When a Ga atom occupying a Ge lattice site in Ge1 Mg1 Sb2 (space group I-42d, no. 122) is calculated with a hydrogen-like model (on r2SCAN+rVV10's band mass) (remark: a hydrogen-like estimate), the defect's acceptor level, above the valence-band top is 0.02 eV and the defect's deepest level, from the nearer band edge is 0.02 eV. We ran r2SCAN+rVV10, against HSE06's band edges on Ge on Bi's site in BaMgBiF (space group P4/nmm) and found that its defect's acceptor level, above the valence-band top is 0.22 eV and its defect's deepest level, from the nearer band edge is 0.22 eV. We ran r2SCAN+rVV10, against HSE06's band edges on a Co atom occupying a Sc lattice site in Ba3 Bi3 Sc1 (space group Cmce, no. 64) and found that its defect's acceptor level, above the valence-band top is 0.30 eV, its defect's deepest level, from the nearer band edge is 0.31 eV, its peak of the defect's emission is 0.71 eV and its defect's classical barrier to capture is 0.57 eV. We ran a hydrogen-like model (on r2SCAN's band mass) on N on Se's site in Zn8Se7S (space group F-43m) (remark: a hydrogen-like estimate) and found that its defect's acceptor level, above the valence-band top is 0.12 eV and its defect's deepest level, from the nearer band edge is 0.12 eV.